Calculated properties

r2SCAN+rVV10 run on Cs₃GeCl₇ (P4/mbm) finished: electron mass m* in the basal (ab) plane = 4.8 mₑ, c-axis electron effective mass = 1.4 mₑ
r²SCAN run on ordered Rb₀.₂₅K₀.₇₅O₂ (I4/mmm) finished: electron mass m* in the basal (ab) plane = 4.5 mₑ, c-axis electron effective mass = 29 mₑ
r2SCAN+rVV10 run on C₁₂H₁₂CuN₂O₇S (P1̄) finished: electron effective mass along a direction 4° from [11̄0] = 18 mₑ
r2SCAN+rVV10 run on Cs₂TaSeCl₅ (I4mm) finished: electron mass m* in the basal (ab) plane = 1.6 mₑ, c-axis electron effective mass = 17 mₑ
r2SCAN+rVV10 run on Ba6SbAs2P (P21/c) finished: electron effective mass along a direction 15° from [001] = 0.23 mₑ, effective mass of electrons along the crystallographic b axis = 0.32 mₑ, CB effective mass me* at 15° from the a* direction = 0.34 mₑ
r²SCAN run on LiGaMo₂O₈ (P1̄) finished: electron effective mass me* at 10° from a = 4.3 mₑ, electron effective mass along a direction 13° from the reciprocal axis c* = 9.5 mₑ, effective electron mass along a direction 14° from [010] = 22 mₑ
r2SCAN+rVV10 run on RbK₂MnS₄ (I4̄2m) finished: electron mass m* in the basal (ab) plane = 2.4 mₑ, c-axis electron effective mass = 8.6 mₑ
r2SCAN+rVV10 run on Tl₂Np₂ZrSe₆ (C2/m) finished: effective mass of electrons along the crystallographic b axis = 0.23 mₑ, electron effective mass me* at 3° from a = 0.81 mₑ, electron effective mass along a direction 3° from the reciprocal axis c* = 2.6 mₑ
r2SCAN+rVV10 run on Rb₃TlTh₂S₆ (C2/m) finished: effective mass of electrons along the crystallographic b axis = 0.62 mₑ, c-axis electron effective mass = 0.70 mₑ, conduction-band effective mass along the bc-plane normal = 44 mₑ
r2SCAN+U run on ZnV4(PO4)6 (P-1) finished: conduction-band effective mass along a = 1.8 mₑ
r2SCAN+U run on Na₂Ni(CO₃)₂ (R3̄) finished: electron mass m* in the basal (ab) plane = 3.7 mₑ, c-axis electron effective mass = 6.4 mₑ
r2SCAN+rVV10 run on C₇H₁₅NO₄ (P2₁) finished: electron effective mass me* at 17° from a = 22 mₑ, effective mass of electrons along the crystallographic b axis = 25 mₑ, electron effective mass along a direction 17° from the reciprocal axis c* = 28 mₑ
r2SCAN+rVV10 run on Tc(SO₄)₂ (C2/c) finished: conduction-band effective mass along a = 18 mₑ
r2SCAN+rVV10 run on Cs₅TcO₄Cl₂ (Amm2) finished: c-axis electron effective mass = 2.1 mₑ, conduction-band effective mass along a = 4.5 mₑ, effective mass of electrons along the crystallographic b axis = 5.1 mₑ
r2SCAN+rVV10 run on NaAg₂TcF₈ (P2/m) finished: effective mass of electrons along the crystallographic b axis = 0.97 mₑ, electron effective mass along [101] = 8.7 mₑ
r2SCAN+U run on Na3FePd2O6 (P-1) finished: CB effective mass me* at 13° from the a* direction = 3.0 mₑ, electron effective mass along a direction 13° from [011̄] = 4.1 mₑ, electron effective mass along a direction 14° from [011] = 8.2 mₑ